{"compound": "Ag6Mo10O33", "space_group": "No. 2", "method": "r²SCAN", "elastic constant (C45) [GPa]": 0.0, "elastic constant (C46) [GPa]": -6.5, "elastic constant (C56) [GPa]": -3.4}
{"compound": "LaZn2Ga2", "space_group": "No. 139", "method": "r²SCAN", "elastic constant (C11) [GPa]": 129, "elastic constant (C12) [GPa]": 38.1, "elastic constant (C13) [GPa]": 62.6, "elastic constant (C33) [GPa]": 124, "elastic constant (C44) [GPa]": 55.3, "elastic constant (C66) [GPa]": 47.0}